Calculated properties

According to r2SCAN+rVV10, Br6 K3 Sb1 [P2₁/c] has a hole effective mass mh* at 2° from the (001) normal of 4.0 m_0, a hole eff. mass (b direction) of 6.1 m_0 and a hole effective mass at 2 degrees from the crystallographic a direction of 6.2 m_0. At the r2SCAN+rVV10 level, Cl8 H2 K1 Pd1 [P1̄] shows a hole effective mass at 9 degrees from the crystallographic a direction of 1.9 m_0, an effective mass of holes at 14° to the ac-plane normal of 7.6 m_0 and a hole effective mass mh* at 6° from the (001) normal of 29 m_0. According to r²SCAN, O3 Pd1 Ra2 [Immm] has a hole eff. mass (b direction) of 1.1 m_0 and a mh* along a of 1.3 m_0. At the r²SCAN level, Ba2 O10 P2 U1 [P1̄] shows a hole mass along an axis tilted 18° from [110] of 6.9 m_0, a hole mass along an axis tilted 15° from [11̄1̄] of 18 m_0 and a hole mass along an axis tilted 5° from [101] of 47 m_0. According to r2SCAN+rVV10, TlCaBrCl2 [Cmcm] has a hole eff. mass (b direction) of 1.6 m_0, a mh* along a of 2.4 m_0 and a hole effective mass along [001] of 3.1 m_0. At the r2SCAN+rVV10 level, C₃H₁₀NI [P2₁/m] shows a hole eff. mass (b direction) of 2.6 m_0, a hole effective mass perpendicular to the bc plane of 13 m_0 and a hole effective mass along [001] of 36 m_0. At the r2SCAN+rVV10 level, C7H14CuN4S2 [P21] shows a hole mass along an axis tilted 22° from [101] of 2.7 m_0, a hole mass along an axis tilted 5° from [101̄] of 6.4 m_0 and a hole eff. mass (b direction) of 9.3 m_0. According to r²SCAN, Br1 Cu1 La1 Nb2 O7 [P4/mmm] has an effective hole mass parallel to the ab plane of 0.54 m_0.